Computed values

compound; symmetry; case; functional; remark; result; measured
Ca2Cu3Zn; Fmmm; -; r2SCAN; -; "reflectivity at 450 nm 56 %; reflectivity at 550 nm 65 %; reflectivity at 633 nm 65 %; reflectivity at 650 nm 65 %"; -
orthorhombic Ni4Al; Imma; -; r2SCAN; -; "3d orbital population per Ni atom (occupied states) 8.9; band center ε_3d − EF of occupied Ni states -2.07 eV; 3p orbital population per Al atom (occupied states) 2.5; band center ε_3p − EF of occupied Al states -4.25 eV"; -
monoclinic MnCl2·2H2O; C2/m; -; r2SCAN+U+rVV10 and HSE06; has imaginary modes; low-frequency dielectric constant 7.3; -
LuCo2Tl; Pmma; -; r2SCAN; -; volume per atom 17.8 Å³/atom; -
tetragonal Be4Te3Se; P-4m2; -; HSE06; -; calculated E_gap 2.60 eV; -
CoAsO4; I41md; -; r2SCAN+U; -; bulk elastic modulus 246 GPa; -
tetragonal SrIn6Sn2; P4/mmm; -; r2SCAN; -; "Vzz(Sr) 3.66 ×10²¹ V/m²; asymmetry parameter of the electric field gradient at Sr 0.00; Sr quadrupolar coupling constant CQ (absolute value) 27.0 MHz; highest NQR transition frequency for Sr 4.50 MHz; Vzz(Sn) 11.1 ×10²¹ V/m²; asymmetry parameter of the electric field gradient at Sn 0.00"; -
tetragonal Ca2Ni4AlP3; P-4m2; -; r2SCAN; -; "Bader volume averaged over Ca sites 12.1 Å³; Bader volume averaged over Ni sites 14.4 Å³; Bader volume averaged over Al sites 7.3 Å³; Bader volume averaged over P sites 18.6 Å³"; -
Y5Au2; C2/c; (311) surface; r2SCAN; -; electron work function 2.74 eV; -
trigonal Hf3Zr2VN6; P3m1; +1% biaxial strain in the (0001) plane; HSE06; -; "DOS near EF (about ±0.4 eV) 0.287 states/eV per atom; strain energy 4.272 meV atom⁻¹; mean in-plane normal stress in the tension-positive convention 5.871 GPa"; -
trigonal LiSrVF6; P-31c; -; r2SCAN+U; -; "closest V–F contact distance 1.94 Å; closest Li–F contact distance 2.03 Å; closest Sr–F contact distance 2.43 Å"; -
orthorhombic AgSnP14; Pnma; -; r2SCAN; -; DOS at the Fermi level 0.25 per eV per atom; -
Pt (111)/TaIr3 (111) stack; -; -; r2SCAN+rVV10; -; "work of separation 5.20 J m⁻²; d_min (film–substrate) 2.73 Å; work function difference (Pt minus TaIr3) 0.45 eV"; -
orthorhombic CuAg2ZnGa; Imm2; -; r2SCAN; -; "rigidity modulus 30.5 GPa; Young's modulus 83.3 GPa; Poisson ratio (ν) 0.37; mass per unit volume 8.88 g cm⁻³; inverse volume compressibility 102 GPa; universal anisotropy index A^U 3.3"; -
tetragonal BaAg4Te3(110) surface; P4/mmm; -; r2SCAN+rVV10; -; E_surf 0.49 J m⁻²; -
tetragonal Hf3Pt12Al; P4/mmm; -; r2SCAN; -; ρ × λ (worst axis) 39.6 ×10⁻¹⁶ Ω m²; -
Zr (0001)/tetragonal GeO2 (110) stack; -; -; r2SCAN+rVV10; this method failed a lab check: work of separation; work of separation 3.22 J m⁻²; -
BaCoGe3; I4mm; -; r2SCAN; -; mass per unit volume 6.82 g cm⁻³; -
tetragonal Cu3SiO4; I-42m; -; r2SCAN; -; m(O) 0.05 μ_B; -
15R-zinc(II) sulfide; -; +1.5% uniaxial strain along [0001]; HSE06; -; "calculated direct gap Eg,dir 3.257 eV; hole effective mass mh* harmonically averaged over directions 0.478 m_e; strain energy 1.515 meV atom⁻¹; longitudinal stress in uniaxial tension (+) or compression (−) 1.646 GPa"; "ZnS (sphalerite, F-43m): band gap 3.8 eV (p-type); unstrained ZnS (phase not stated): hole mass 0.58 m_e"
PbBi4Te7; P-3m1; at 300 K; r2SCAN+rVV10; -; "cubic anharmonic force as a percentage of the harmonic force at classical thermal displacements 22; percentage share of four-phonon interactions in the scattering of heat-conducting phonons 8; percentage contribution of tunneling to thermal conductivity 13"; -
Rh (111) on MgO (001); -; -; r2SCAN+rVV10; -; interfacial spacing d 2.54 Å; -
Sr2Mg2Sb3; C2/m; -; r2SCAN+rVV10; -; E(VB) − E(VB−1) 0.25 eV; -
trigonal La6ZnGe2S14; P3; -; r2SCAN; -; "energy above the ground-state hull 0.0 meV atom⁻¹; cohesive energy per atom 5.10 eV per atom; mass per unit volume 4.55 g cm⁻³"; -
monoclinic P2S7; P21/c; at 300 K; r2SCAN+rVV10; -; "cubic anharmonic force as a percentage of the harmonic force at classical thermal displacements 16; percentage share of four-phonon interactions in the scattering of heat-conducting phonons 15; percentage contribution of tunneling to thermal conductivity 19"; -
TbRh3B; Pm-3m; -; r2SCAN; -; "mean net atomic charge of Tb from Bader analysis 1.63 e; mean net atomic charge of Rh from Bader analysis -0.52 e; mean net atomic charge of B from Bader analysis -0.07 e"; -
hexagonal Sc3Ni2IrSn3; P-62m; -; r2SCAN; -; ρ × λ (worst axis) 56.1 ×10⁻¹⁶ Ω m²; -
monoclinic Rb2LaScS4; P2/m; -; r2SCAN+rVV10 shifted to the HSE06 gap; -; "n(589 nm, E ⊥ ab) 2.22; refractive index for 589 nm light polarised parallel to the b-axis 2.37; RI at 589 nm (along a) 2.38"; -
orthorhombic CmSi3N5; P212121; -; r2SCAN; -; "energy above the ground-state hull 14 meV atom⁻¹; cohesive energy per atom 6.03 eV per atom; mass per unit volume 6.41 g cm⁻³; total moment μ_tot 0.00 μB per formula unit; formation energy per atom including spin-orbit coupling -1.388 eV per atom"; -
hexagonal CsNpO2(CO3); P63/mmc; -; r2SCAN+U; -; "2p orbital population per C atom (occupied states) 1.4; carbon 2p band centre (filled states only, valence band top at zero) -7.30 eV; 2p orbital population per O atom (occupied states) 4.6; oxygen 2p band centre (filled states only, valence band top at zero) -3.89 eV"; -
tetragonal Ag2CuSiS4; I-4; -; r2SCAN; -; enthalpy of formation -0.44 eV per atom; -
Fm-3m SrTe(100) on Pnma GeS(001); -; -; r2SCAN+rVV10; -; "work of separation 0.282 J m⁻²; d_min (film–substrate) 3.00 Å; interfacial dipole -0.382 eV"; -